compound	space group	case	functional	result
μ-phase Fe6Ta7	-	-	r2SCAN+DMFT at 600 K with a fixed double counting, paramagnetic	paramagnetic DMFT band gap 0.0 eV; maximum root-mean-square z component of the instantaneous local moment in DMFT 1.90 μ_B; largest long-lived local moment along one axis in paramagnetic DMFT 0.71 μ_B
Rb2PbSnSb2	P3m1	-	r2SCAN+rVV10	computed minimum direct band gap with spin-orbit coupling 0.33 eV
ordered Ba0.5Sr0.5BiO3	P21	-	HSE06 + spin-orbit coupling	undoped thermopower S at 600 K with relaxation time inversely proportional to the DOS -807 μV/K; undoped thermopower S at 900 K with relaxation time inversely proportional to the DOS -531 μV/K
Sn4GaTlK2	Cc	temperature: 600, bands: hse06, carriers: holes, doping: 19	strained cells' levels (r2SCAN, without spin-orbit coupling)	hole deformation potential 2.1 eV